Simulation summary

Q: What does r2SCAN+U give for PbMn2O6 (space group P-31m) (temperature: 300)?
A: The four-phonon contribution to the total scattering rate of heat-carrying phonons at 300 K (BTE, r2SCAN+U) is 3.3 % and the thermal-conductivity-weighted median phonon mean free path Λ50 at 300 K (Boltzmann transport, r2SCAN with Hubbard U) is 108.1 nm.